DFT results

r2SCAN predicts that Fe14AlSi (P4/mmm) has an intraband plasma frequency of 4.58 eV, a square root of the mean-square Fermi velocity of 4.19 ×10⁵ m/s, a ρ·λ of 12.5 ×10⁻¹⁶ Ω m², a lowest plasma frequency ω_p of 4.37 eV, a maximum plasma frequency of 4.96 eV and a resistivity × MFP along the best axis of 10.5 ×10⁻¹⁶ Ω m².